Computed values

Zr3Nb2 in R-3m was studied in DFT-r2SCAN, where its unit-cell volume (hexagonal axes, 15 atoms) equals 315.5 Å³.
Within DFT-r2SCAN, MnCoIr2 in P4/mmm is found to have a unit-cell volume (Z = 6) of 314.9 Å³ and a volume per atom of 13.12 Å³.
MoSSe in Imm2 was studied in MACE-MPA-0+D3(BJ) (machine-learned potential), where its unit-cell volume equals 453.0 Å³, its number of atoms in the cell equals 24 and its volume per atom equals 18.88 Å³.
AgCuBa in Amm2 was studied in HSEsol, where its unit-cell volume equals 160.9 Å³ and its number of formula units Z equals 2.
Ti7Fe9O24 in P1 was studied in r2SCAN+U+rVV10, where its unit-cell volume equals 418.4 Å³ and its number of formula units Z equals 1.
Within DFT-PBEsol, WTi5Sb2 in P-4m2 is found to have a unit-cell volume of 134.4 Å³ and a number of formula units Z of 1.
B2AsSb in R3m was studied in MACE-MPA-0 (machine-learned potential), where its unit-cell volume (hexagonal axes) equals 194.4 Å³ and its number of formula units Z equals 3.
Within DFT-PBE, Ir2HfWO8 in Pmmm is found to have a unit-cell volume of 139.5 Å³, a number of formula units Z of 1 and a volume per atom of 11.62 Å³.